Ta3W3Mo2 (space group Immm); EAM (force field); unit cell volume (16 atoms): 264.0 Å³
In7AlAs8 (space group P-42m); r2SCAN; volume of the conventional unit cell: 443.0 Å³; number of formula units Z: 1